Calculations on PtSnO₂ (space group R3̄m) with PET-MAD-S 1.6 (machine-learned potential) yield a conventional cell volume (hexagonal axes) of 173.1 Å³ and a number of atoms in the cell of 12.

Calculations on CuGaSe2 (space group P3m1) with MS-PBEl yield a conventional cell volume (4 atoms) of 89.91 Å³ and a volume per atom of 22.48 Å³.

With DFT-r2SCAN, we obtain for TiMoOs2 (space group Fm-3m) a conventional cell volume (16 atoms) of 237.0 Å³.

Calculations on SrPtAl₄Si₂ (space group P4/mmm) with DFT-r2SCAN yield a conventional cell volume (Z = 1) of 148.6 Å³.

With DFT-r2SCAN, we obtain for MgCd₃Te₄ (space group Pmm2) a conventional cell volume (8 atoms) of 279.0 Å³.

Calculations on zircon-type yttrium arsenate (space group I4₁/amd) with BLYP yield a conventional cell volume (Z = 4) of 332.4 Å³.

With r2SCAN+U, we obtain for Na3Fe(PO4)2 (space group C2/c) a conventional cell volume of 631.1 Å³ and a number of atoms in the cell of 56.

Calculations on Rh3Al2In (space group P4/mmm) with DFT-r2SCAN yield a conventional cell volume of 85.86 Å³, a number of formula units Z of 1 and a volume per atom of 14.31 Å³.